TbCo3Ni2Ge (P63/mmc) was studied in GGA-PBE, where its volume of the conventional unit cell (Z = 4) equals 377.4 Å³.

Cu$_2$AgAsSeS$_3$ (Cm, no. 8) was studied in r²SCAN, where its volume of the conventional unit cell (Z = 2) equals 323.3 Å³.

Within r2SCAN+rVV10, WCuNi$_2$ (I-4m2, no. 119) is found to have a unit cell volume (8 atoms) of 94.63 Å³.

Ti$_6$GaAs$_2$ (P-62m, no. 189) was studied in LDA, where its unit cell volume equals 139.0 Å³ and its number of formula units Z equals 1.

Within r²SCAN, A-type yttria is found to have a conventional cell volume of 67.71 Å³, a number of formula units Z of 1 and a volume per atom of 13.54 Å³.

Within r2SCAN+SOC, Sr$_2$AgAl (P2$_1$/m, no. 11) is found to have a volume of the unit cell of 263.3 Å³, a number of atoms in the cell of 8 and a volume per atom of 32.91 Å³.

Within r2SCAN+U, Li4Cu3MnO8 (R-3m) is found to have a unit-cell volume (hexagonal axes) of 413.3 Å³ and a number of atoms in the cell of 48.

Within HSE, Co2AlSn2 (P-3m1) is found to have a conventional cell volume of 77.64 Å³ and a number of atoms in the cell of 5.

PtCoAl (P-62m, no. 189) was studied in GGA-PBEsol, where its unit cell volume equals 118.0 Å³ and its number of formula units Z equals 3.

PbGe$_2$ (I4$_1$/amd, no. 141) was studied in GGA-PBEsol, where its unit cell volume equals 342.6 Å³ and its number of atoms in the cell equals 12.

Within SevenNet-l3i5 (machine-learned potential), potassium hexafluorohafnate (P-62m, no. 189) is found to have a unit cell volume of 129.3 Å³, a number of atoms in the cell of 9 and a volume per atom of 14.36 Å³.

ordered Na$_2$Se$_{0.5}$S$_{0.5}$ (P4/mmm, no. 123) was studied in GGA-PBE (remark: doubtful: the cell isn't fully relaxed), where its volume of the unit cell (6 atoms) equals 153.8 Å³ and its volume per atom equals 25.63 Å³.

Ge$_3$SiO$_8$ (Pmmm, no. 47) was studied in rigid-ion Morse (force field), where its volume of the unit cell equals 109.7 Å³, its number of formula units Z equals 1 and its volume per atom equals 9.142 Å³.

antimony (P6$_3$/mmc, no. 194) was studied in rev-vdW-DF2, where its cell volume V equals 57.32 Å³ and its number of atoms in the cell equals 2.

CsRb$_7$Te$_4$ (Pm, no. 6) was studied in SCAN+rVV10, where its unit cell volume equals 554.0 Å³ and its number of formula units Z equals 1.

Hf$_3$VGa$_2$N$_2$ (P3m1, no. 156) was studied in r²SCAN, where its unit cell volume (Z = 1) equals 117.0 Å³.